First-principles data

1. 4H-SiC (space group P6₃mc, No. 186), Liᵢ center: r2SCAN with HSE06 band edges transition level below conduction band (+1/0) 0.05 eV
2. tetragonal CdAg₂SiSe₄ (space group I4̄2m, No. 121), F_Se center: r2SCAN+rVV10 with HSE06 band edges transition level below conduction band (+1/0) 0.02 eV
3. tetragonal MgAg₂GeO₄ (space group I4̄, No. 82), F_O center: r2SCAN with HSE06 band edges transition level below conduction band (+1/0) 0.05 eV
4. CuNbO₃ (space group P2₁/c, no. 14), substitutional Ho impurity at the Cu site: HSE06 (remark: further charges may be stable; 4f levels left out) transition level below conduction band (+2/+1) 0.04 eV, transition level above valence band (+1/0) 1.82 eV, transition level below conduction band (+1/0) 0.00 eV
5. kyanite (Al₂SiO₅), N_O center, Wyckoff 2i, at 0.26 0.5 0.72 in direct coordinates: r2SCAN with HSE06 band edges transition level below conduction band (+3/+2) 7.63 eV, transition level above valence band (0/-1) 3.30 eV, transition level below conduction band (0/-1) 4.40 eV
6. cubic In₂O₃, C_In center, Wyckoff position 24d at (0.28, 0, 0.25): r2SCAN with HSE06 band edges transition level below conduction band (+1/0) 0.03 eV
7. h-BN, Bᵢ center: r2SCAN+rVV10 with HSE06 band edges (remark: The perfect crystal gains by a distortion that a defect or a carrier set off in another calculation, so it is probably unstable at 0 K, and these numbers are for the undistorted form) transition level below conduction band (+3/+2) 4.44 eV, transition level below conduction band (0/-1) 1.67 eV
8. monoclinic Zr₃Ca₂O₈ (space group C2/m, No. 12), N_O center, Wyckoff 4i, at 0.1 0 0.41 in direct coordinates: r2SCAN with HSE06 band edges transition level below conduction band (+3/+2) 4.86 eV, transition level above valence band (+2/+1) 0.96 eV, transition level below conduction band (+2/+1) 4.44 eV, transition level above valence band (+1/0) 1.29 eV, transition level below conduction band (+1/0) 4.10 eV
9. TlTaS3 (space group Pnma), Cl on S's site, site 4c at 0.25 0.25 0.79: r2SCAN with HSE06 band edges transition level below conduction band (+1/0) 0.00 eV
10. spinel Sn₃N₄, O_N center: r2SCAN with HSE06 band edges (remark: Its formation energy is below zero at every Fermi level, so either the crystal takes up this defect in bulk, or a competing phase that would limit it isn't listed) transition level below conduction band (+1/0) 0.01 eV
11. beta-ZrNBr, O_Br center: r2SCAN+rVV10 with HSE06 band edges transition level below conduction band (+1/0) 2.31 eV, transition level above valence band (0/-1) 0.12 eV, transition level below conduction band (0/-1) 2.25 eV
12. triclinic C₉H₈O₄S (space group P1̄, No. 2), V_C center, Wyckoff 2i, at 0.36 1.0 0.68 in direct coordinates: r2SCAN+rVV10 with HSE06 band edges (remark: further charges may be stable) transition level below conduction band (0/-2) 2.28 eV
13. K2UO4 (space group I4/mmm), Co on U's site: r2SCAN with HSE06 band edges transition level below conduction band (+2/+1) 3.22 eV, transition level above valence band (+1/-1) 1.26 eV, transition level below conduction band (+1/-1) 2.66 eV, transition level above valence band (-1/-2) 1.57 eV, transition level below conduction band (-1/-2) 2.35 eV
14. wurtzite ZnO (space group P63mc), Pm on Zn's site: HSE06 (remark: further charges may be stable; 4f levels left out) transition level below conduction band (+1/0) 0.03 eV
15. Ba3P6O6N8 (space group P-3), interstitial N: r2SCAN with HSE06 band edges (remark: further charges may be stable) transition level below conduction band (+3/+2) 5.51 eV, transition level above valence band (+2/+1) 1.14 eV, transition level below conduction band (+2/+1) 4.89 eV, transition level above valence band (+1/-1) 1.82 eV, transition level below conduction band (+1/-1) 4.21 eV
16. cristobalite-type BAsO₄ (space group I4̄, No. 82), V_O center: r2SCAN with HSE06 band edges (remark: further charges may be stable) transition level below conduction band (+2/+1) 4.73 eV, transition level above valence band (+1/0) 2.24 eV, transition level below conduction band (+1/0) 4.62 eV
17. Ba4La3F17 (space group P1), Mg on La's site, site 1a at 0.34 0.21 0.91: r2SCAN with HSE06 band edges transition level below conduction band (+1/0) 7.91 eV, transition level above valence band (0/-1) 1.00 eV, transition level below conduction band (0/-1) 7.28 eV
18. Mg2NF (space group I41/amd), V on Mg's site: DD-RSH-CAM transition level below conduction band (+3/+2) 4.75 eV, transition level above valence band (+2/+1) 2.11 eV, transition level below conduction band (+2/+1) 2.77 eV, transition level above valence band (+1/0) 3.13 eV, transition level below conduction band (+1/0) 1.76 eV
19. tetragonal zircon VBiO₄, interstitial vanadium: DD-RSH-CAM (remark: further charges may be stable) transition level below conduction band (+5/+4) 4.08 eV, transition level above valence band (+4/+3) 1.68 eV, transition level below conduction band (+4/+3) 3.00 eV, transition level above valence band (+3/+1) 2.60 eV